{"formula": "indium nitride InN", "xc": "PET-OMat-S (machine-learned potential)", "volume of the conventional unit cell (Z = 2) [Å³]": 64.35}
{"formula": "Sc2Bi2Se4TeS", "sg": "C2/m", "xc": "r2SCAN+rVV10", "unit cell volume [Å³]": 545.5, "number of formula units Z": 2}
{"formula": "Ca3NP", "sg": "Pnma", "xc": "r2SCAN meta-GGA", "conventional cell volume (Z = 4) [Å³]": 417.0}
{"formula": "AgBaSSe2Y", "sg": "Cmcm", "xc": "DFT (PBEsol)", "unit cell volume (24 atoms) [Å³]": 595.3, "volume per atom [Å³]": 24.81}
{"formula": "Ti2Cu", "sg": "I4/mmm", "xc": "r2SCAN meta-GGA", "conventional cell volume [Å³]": 91.20, "number of formula units Z": 2}
{"formula": "Mg-Y-Cu-Au compound Mg2Y2CuAu3", "sg": "I4mm", "xc": "DFT (PBEsol)", "unit cell volume [Å³]": 311.2, "number of formula units Z": 2, "volume per atom [Å³]": 19.45}
{"formula": "palladium selenide Pd2Se3", "sg": "R-3", "xc": "MS-PBEl", "volume of the unit cell (hexagonal axes, 30 atoms) [Å³]": 632.0}
{"formula": "LuN", "sg": "Fm-3m", "xc": "DFT (PBEsol)", "volume of the conventional unit cell (Z = 4) [Å³]": 104.4}
{"formula": "Sn6STe5", "sg": "P-3m1", "xc": "N12", "cell volume [Å³]": 360.8, "number of atoms in the cell": 12}
{"formula": "GeN2Zn", "sg": "R3m", "xc": "DFT (PBE)", "unit cell volume (hexagonal axes) [Å³]": 143.8, "number of atoms in the cell": 12}
{"formula": "Sr-Cu-Ga compound SrCu2Ga", "sg": "R-3m", "xc": "DFT (PBEsol)", "cell volume V (hexagonal axes) [Å³]": 243.0, "number of formula units Z": 3}
{"formula": "RuPt4", "sg": "R-3m", "xc": "DFT (PBEsol)", "cell volume V (hexagonal axes) [Å³]": 220.4, "number of formula units Z": 3}